MnRuAs (#46); r²SCAN; volume of the unit cell: 529.9 Å³; number of atoms in the cell: 36